HSE06+D3 gives a sheet of PbZnSeTe in P3m1 (3 layers) an electron band mass of 0.16 m_e.

r2SCAN+rVV10 predicts that K4CeBi3S8 in R-3m has an electron band mass of 0.39 m_e.

r2SCAN+U gives MnLi₈O₆ in R3̄ an electron band mass of 3.70 m_e.

r2SCAN+rVV10 gives Y₂GeCl₈ in C2/m an electron band mass of 1.20 m_e.

r2SCAN+rVV10 gives Rb2ZrAs2S6 in P-3 an electron band mass of 2.20 m_e.

PBEsol gives LiNaTa2Se6 in Amm2 an electron band mass of 0.68 m_e.

r²SCAN predicts that HfTlLiF₆ in P3̄1c has an electron band mass of 0.99 m_e.

r2SCAN+U gives TiULaO₆ in P3̄1c an electron band mass of 9.40 m_e.

HSE06 predicts that Al₅In₂P₃As₄ in R3m has an electron band mass of 0.33 m_e.

r2SCAN+rVV10 predicts that UBaTlS₄ in I4mm has an electron band mass of 5.10 m_e.

r2SCAN+rVV10 gives InPrBa₃S₆ in R3̄c an electron band mass of 0.58 m_e.

r2SCAN+rVV10 gives CrKP₂Se₂S₅ in C2 an electron band mass of 3.30 m_e.

r²SCAN predicts that LaHPo in P6̄m2 has an electron band mass of 0.32 m_e.

r2SCAN+rVV10 predicts that PaIn₂Br₆ in P2₁/c has an electron band mass of 19.00 m_e.

r²SCAN predicts that YAgSe₂O₈ in R3̄ has an electron band mass of 0.51 m_e.

r²SCAN gives strontium metavanadate in C222 an electron band mass of 4.10 m_e.

r²SCAN gives MnZrO₄ in P2₁/c (on the lattice of TiMnO4) an electron band mass of 0.60 m_e.

r2SCAN+rVV10 gives Na₂KCs₃As₂ in P3m1 an electron band mass of 0.19 m_e.

r2SCAN+U gives LaCe2UO8 in Pmmm an electron band mass of 11.00 m_e.

r2SCAN+U gives Fe₁₃O₁₅ in P1̄ an electron band mass of 36.00 m_e.

PBEsol predicts that AlGaAg₂O₄ in P6̄m2 has an electron band mass of 0.45 m_e.

PBEsol predicts that AuSbF₆ in R3̄ has an electron band mass of 0.59 m_e.

r²SCAN gives Hg₂Cs₂Br₂I₃Cl in Pm (+1.6% uniaxial strain along [001]) (remark: doubtful: the cell may not be fully relaxed) an electron band mass of 0.63 m_e.

r²SCAN predicts that Ga₂BNP₂ in Cm has an electron band mass of 0.34 m_e.